1. Tl(0001) on Mo-ended MoC(0001) (tungsten carbide structure): r²SCAN+rVV10 separation work 2.11 J m⁻², W_adh (upper limit 2 × metal surface energy) 0.94 J m⁻², contact angle (CA) 0 degrees, interfacial separation 2.51 Å
2. BaBiAlO4 (space group P2_1/m), absolute temperature 300 K: r2SCAN intragranular κ_lat along the a axis (grain size 100 nm) 0.70 W/m·K, κ_L along b in a single 100 nm grain 1.4 W/m·K, intragrain lattice thermal conductivity along c for a grain size of 100 nm 0.82 W/m·K
3. CsMnAs (space group P4/nmm): r²SCAN+rVV10 shifted to the HSE06 gap calculated absorption onset energy minus bandgap 0.15 eV, E_onset (direct absorption, α = 10/μm) 2.46 eV, optical absorption coefficient for vertical transitions at a wavelength of 589 nm 3.9 per μm, ideal PCE at 0.5 μm absorber thickness (direct transitions only) 25.2 %
4. AlTa3N4 (space group Pm-3m): r2SCAN DOS at E_F with SOC 0.43 per eV per atom, cohesive energy including spin-orbit coupling 6.51 eV atom⁻¹
5. MnTeF2 (space group R-3m): r2SCAN average spin moment per Mn atom including induced moments 4.65 Bohr magnetons
6. Fe14CoSi (space group Cmmm): r2SCAN magnetization 2.40 T, P(E_F) -42 %
7. CsSbH2Cl8 (space group P-1): r²SCAN+rVV10 elastic constant C45 -1.9 GPa, elastic constant C46 -1.2 GPa, elastic constant C56 1.4 GPa
8. Hf6CrIn2 (space group P-62m): r2SCAN DOS at E_F with SOC 0.82 per eV per atom
9. Mg2RhGa6 (space group P-3m1): r2SCAN formation energy from the elements -0.25 eV atom⁻¹
10. Mg4HgS5 (space group R3m): r²SCAN shifted to the HSE06 gap n(0) 2.11, ε_inf 4.46, refractive index at 589 nm 2.26, long-wavelength birefringence 0.007, double refraction for 589 nm light 0.094, E_onset (direct absorption, α = 1/μm) 2.29 eV
11. Mg2RuGa3 (space group R-3m): r2SCAN wavenumber of the lowest-lying optical phonon at the Brillouin zone centre (negative if imaginary) 58.98 1/cm
12. amorphous Si88P12 oxide: r²SCAN+rVV10 (remark: a learned potential made the glass) density d 2.32 g/cm³
13. HfPtSSe3 (space group Pm): rVV10 wavenumber of the lowest-lying optical phonon at the Brillouin zone centre (negative if imaginary) 62.03 1/cm
14. Ag2Te2Se3 (space group P-1): r²SCAN+rVV10 Ag 4d electron count per atom (filled states) 9.8, occupied Ag 4d band center relative to the Fermi level -4.38 eV, Te 5s electron count per atom (filled states) 1.9, occupied Te 5s band center relative to the Fermi level -11.39 eV, Te 5p electron count per atom (filled states) 3.8, occupied Te 5p band center relative to the Fermi level -3.41 eV
15. SbSe2 (space group R-3m): r²SCAN+rVV10 colour parameter L* 63, color coordinate a* 2, CIELAB b* (+ yellow, − blue) -13, CIELAB chroma C* 13
16. LiYPtPb (space group F-43m): MS2 orientationally averaged effective hole mass (harmonic average) 0.211 m0
17. YCd3 (space group Cmcm): r2SCAN average volume of yttrium atoms by Bader partitioning 17.6 Å^3, average volume of cadmium atoms by Bader partitioning 25.2 Å^3
18. C6H21Cl3N2 (space group P2_1): HSE06 calculated electronic band gap 7.00 eV
19. Sr2In2Al (space group C2/m): r2SCAN unscreened plasma frequency 2.63 eV, √⟨v_F²⟩ 4.39 ×10⁵ m/s, figure of merit ρ_0λ 33.2 ×10⁻¹⁶ Ω m², lowest plasma frequency ω_p 1.63 eV, maximum plasma energy ħω_p 3.52 eV, figure of merit ρλ along the optimal transport axis 18.4 ×10⁻¹⁶ Ω m²
20. Zr4C2TeSe (space group P-6m2): r2SCAN volume 17.4 Å3/atom
21. Nb2VO3 (space group P4/mmm): r²SCAN+rVV10 volume 11.8 Å3/atom
22. LiAl(PO4)F (space group P-1): r2SCAN average QTAIM charge of Li 0.92 e, average QTAIM charge of Al 2.63 e, average QTAIM charge of P 3.91 e, average QTAIM charge of O -1.64 e, average QTAIM charge of F -0.91 e
23. Ca4Ag4Te4I3Cl (space group Cm): SevenNet-l3i5+D3(BJ) (machine-learned potential) formation energy from the elements -1.19 eV atom⁻¹
24. Co5Zn2SiB2 (space group P4/mbm): r2SCAN magnetization M 0.00 Bohr magnetons per atom
25. AuAsO4 (space group Cc): r²SCAN+rVV10 formation energy from the elements -0.73 eV atom⁻¹
26. KAlTe2 (space group I-42d): HSE06+D3 volume 33.2 Å3/atom
27. K2NaH2F (space group Cm), (001) plane strained biaxially by +2.4%, remaining dimensions unchanged: GW (G0W0@r²SCAN) calculated smallest direct gap 6.262 eV
28. Ca4SbNTe (space group Cmcm), at 300 K: r²SCAN+rVV10 lattice thermal conductivity κ_L in the a direction 4.8 W/m·K, b-direction phonon thermal conductivity k_ph 2.6 W/m·K, κ_L along c 4.8 W/m·K
29. Y2Zn7Al (space group P-4m2): r2SCAN average volume of yttrium atoms by Bader partitioning 16.6 Å^3, average volume of zinc atoms by Bader partitioning 18.8 Å^3, average volume of aluminum atoms by Bader partitioning 13.0 Å^3
30. AgAu5Sb6 (space group C2/m): r2SCAN Ag 4d electron count per atom (filled states) 9.8, occupied Ag 4d band center relative to the Fermi level -4.92 eV, Au 5d electron count per atom (filled states) 9.6, occupied Au 5d band center relative to the Fermi level -4.92 eV, Sb 5s electron count per atom (filled states) 1.9, occupied Sb 5s band center relative to the Fermi level -9.30 eV
31. SrAgTeF (space group P4/nmm): DD-RSH-CAM with spin-orbit coupling calculated electronic band gap 2.60 eV
32. LiEuIrH6 (space group F-43m): r2SCAN G 9.9 GPa, Young's modulus of elasticity 27.7 GPa, Poisson's ratio σ 0.39, ρ_calc 6.33 g/cm³, bulk modulus 42.8 GPa, elastic anisotropy (universal index) 5.0